Simulation summary

formula & space group & theory & remark & result \\
\hline
orthorhombic lead(II) hydride & Pnma & vdW-DF-C09 & - & unit-cell volume (Z = 4) 189.4 Å³; volume per atom 15.78 Å³ \\
orthorhombic BaCoSi2 & Cmcm & r2SCAN & - & unit cell volume 332.5 Å³; number of atoms in the cell 16 \\
cubic UNi4Sn & F-43m & r2SCAN & doubtful & cell volume 343.7 Å³; number of formula units Z 4; volume per atom 14.32 Å³ \\
CsAgP2 & C2/m & r2SCAN+rVV10 & - & unit cell volume (8 atoms) 225.2 Å³ \\
FeCoP2 & Pmn21 & r2SCAN & - & unit cell volume (Z = 2) 89.28 Å³; volume per atom 11.16 Å³ \\
hexagonal gallium monophosphide & - & MACE-MPA-0 (machine-learned potential) & - & unit-cell volume 83.97 Å³; number of formula units Z 2 \\
HfPdCu4 & F-43m & SCAN & - & volume of the conventional unit cell (24 atoms) 314.7 Å³ \\
orthorhombic LaI5 & P21212 & r2SCAN+rVV10 & - & unit cell volume (12 atoms) 500.3 Å³ \\
lithium niobite (LiNbO2) & - & LDA & - & volume of the conventional unit cell 73.11 Å³; number of formula units Z 2 \\
orthorhombic LiFeH4 & Cmmm & WC & - & unit cell volume 87.93 Å³; number of formula units Z 2; volume per atom 7.327 Å³ \\
Rb2KPuF6 & P21/c & r2SCAN+U & - & unit cell volume 416.2 Å³; number of atoms in the cell 20 \\
cubic ScRhFeCd & F-43m & PET-OMat-S (machine-learned potential) & - & unit-cell volume (16 atoms) 266.3 Å³ \\
rhombohedral Y2PdSe & R-3m & SevenNet-l3i5 (machine-learned potential) & - & cell volume (hexagonal axes, 12 atoms) 305.1 Å³; volume per atom 25.42 Å³ \\
cubic Lu2Sc2C3 & I213 & r2SCAN+rVV10 & - & unit cell volume (28 atoms) 405.2 Å³ \\
monoclinic vanadium diarsenide & C2/m & PET-OMAD-S (machine-learned potential) & - & unit cell volume (Z = 4) 187.6 Å³; volume per atom 15.64 Å³ \\
hexagonal Ho6Rh2Au & P-6 & r2SCAN & - & cell volume V (Z = 1) 218.5 Å³ \\
zinc-blende zirconium(IV) carbide & - & PBEsol & - & volume of the unit cell (8 atoms) 128.3 Å³; volume per atom 16.04 Å³ \\
rhombohedral Lu2PdZnO6 & R-3 & r2SCAN & - & unit cell volume (hexagonal axes) 350.5 Å³; number of formula units Z 3 \\
YCoO3 & Pnma & r2SCAN+U & - & cell volume V 205.0 Å³; number of atoms in the cell 20 \\
tetragonal barium iron tantalate & P4/mmm & PBEsol & not the ground state & unit cell volume 131.2 Å³; number of atoms in the cell 10 \\
tetragonal Ba2ZrSnO6 & P4/mmm & PBEsol & - & unit cell volume (10 atoms) 143.0 Å³ \\
orthorhombic TaV & Cmmm & PET-OMAD-S (machine-learned potential) & - & cell volume V (Z = 2) 61.79 Å³; volume per atom 15.45 Å³ \\
CrFe2 & Fmmm & PBEsol & not the ground state & unit cell volume (Z = 4) 131.0 Å³ \\
Ta3Sb & P4/mmm & r2SCAN & - & cell volume (4 atoms) 74.88 Å³; volume per atom 18.72 Å³ \\